Calculated properties

compound	space group	system	method	remark	result
KCuO	Ibca	-	HSE06	-	calculated electronic band gap 3.35 eV
Cu₂Nd₂O₅	Pbam	-	r2SCAN	without LO-TO splitting	highest-frequency Γ mode without LO–TO splitting 675 cm^-1
(La₀.₇₂Al₀.₂₈)₂O₃ glass	-	-	r²SCAN+rVV10	a learned potential made the glass	constant-volume specific heat (harmonic approximation, 100 K) 0.183 kJ/(kg K); constant-volume specific heat (harmonic approximation, 150 K) 0.259 kJ/(kg K); constant-volume specific heat (harmonic approximation, 200 K) 0.313 kJ/(kg K); constant-volume specific heat (harmonic approximation, 250 K) 0.351 kJ/(kg K); constant-volume specific heat (harmonic approximation, 300 K) 0.378 kJ/(kg K); constant-volume specific heat (harmonic approximation, 400 K) 0.412 kJ/(kg K)
cubic perovskite Cl₃CsMg	-	under an applied pressure of 4 GPa	BLYP	-	static dielectric constant 7.9
germanium-selenium-sulfur glass (28 at.% Ge, 62 at.% Se and 10 at.% S)	-	-	r²SCAN+rVV10	a learned potential made the glass; this method failed its lab check; its conductivities tend to be low	thermal conductivity at 100 K from Allen-Feldman theory 0.122 W m⁻¹ K⁻¹; thermal conductivity at 150 K from Allen-Feldman theory 0.131 W m⁻¹ K⁻¹; thermal conductivity at 200 K from Allen-Feldman theory 0.135 W m⁻¹ K⁻¹; thermal conductivity at 250 K from Allen-Feldman theory 0.137 W m⁻¹ K⁻¹; thermal conductivity at 400 K from Allen-Feldman theory 0.139 W m⁻¹ K⁻¹; thermal conductivity at 500 K from Allen-Feldman theory 0.140 W m⁻¹ K⁻¹
F₁₂Hg₆Na	R3̄	-	r2SCAN	-	imaginary dielectric function ε2 (interband only) at 3 eV 0.05; imaginary dielectric function ε2 (interband only) at 5 eV 1.4
C₅H₄AgN₅O₄	P2₁/c	-	r²SCAN+rVV10	-	E above hull 412 meV per atom; E_coh per atom 4.74 eV/atom; mass density 2.54 g cm⁻³
coesite (O₂Si)	C2/c	-	r2SCAN	-	root-mean-square displacement of silicon atoms along a at 298 K 0.068 Å; root-mean-square displacement of silicon atoms along b at 298 K 0.065 Å; u_rms,∥c(Si, 298 K) 0.070 Å; root-mean-square displacement of oxygen atoms along a at 298 K 0.094 Å; root-mean-square displacement of oxygen atoms along b at 298 K 0.091 Å; u_rms,∥c(O, 298 K) 0.095 Å